Simulation summary

With r²SCAN, we obtain for Ni3CrTe4 [No. 215] a magnitude of the Cr spin magnetic moment with spin-orbit coupling of 2.73 μ_B. With r2SCAN+U, we obtain for Fr2AgPuBr6 [No. 225] a magnitude of the Pu spin magnetic moment with spin-orbit coupling of 4.63 μ_B and a net μ_spin (SOC) of 4.85 μB per formula unit. Calculations on Tl2Cu3PdF12 [No. 5] with r2SCAN+U yield a magnitude of the Cu spin magnetic moment with spin-orbit coupling of 0.80 μ_B. With r²SCAN, we obtain for FePd4Au3 [P4/mmm] a magnitude of the Fe spin magnetic moment with spin-orbit coupling of 3.58 μ_B, a magnitude of the Pd spin magnetic moment with spin-orbit coupling of 0.18 μ_B and a net μ_spin (SOC) of 4.20 μB per formula unit. With r²SCAN, we obtain for ZrMnAu4 [No. 123] a magnitude of the Zr spin magnetic moment with spin-orbit coupling of 0.19 μ_B, a magnitude of the Mn spin magnetic moment with spin-orbit coupling of 4.24 μ_B and a net μ_spin (SOC) of 3.97 μB per formula unit. Calculations on CsAgMnTe2 [Cmme] with r2SCAN+rVV10 yield a magnitude of the Mn spin magnetic moment with spin-orbit coupling of 4.27 μ_B. With r2SCAN+U, we obtain for RbNiPuBr6 [P-31c] a magnitude of the Ni spin magnetic moment with spin-orbit coupling of 1.65 μ_B and a magnitude of the Pu spin magnetic moment with spin-orbit coupling of 4.64 μ_B. Calculations on VAsTe [No. 71] with r²SCAN yield a magnitude of the V spin magnetic moment with spin-orbit coupling of 1.29 μ_B. Calculations on Rb2BiPuSe4 [P2/m] with r2SCAN+rVV10 yield a magnitude of the Pu spin magnetic moment with spin-orbit coupling of 4.65 μ_B. With r2SCAN+U+rVV10, we obtain for Cs2VI6 [R-3m] a magnitude of the V spin magnetic moment with spin-orbit coupling of 1.97 μ_B. With r²SCAN, we obtain for K3Na2HgF9 [No. 164] a magnitude of the Hg spin magnetic moment with spin-orbit coupling of 0.54 μ_B and a net μ_spin (SOC) of 1.96 μB per formula unit. Calculations on Ta4V2C3As3 [No. 15] with r²SCAN yield a magnitude of the V spin magnetic moment with spin-orbit coupling of 0.62 μ_B.